DFT results

Within PBEsol+DMFT, Fe₄GaAlN₂ in P-6m2, hexagonal is found to have a Sommerfeld constant of 27.104 mJ/(mol K²).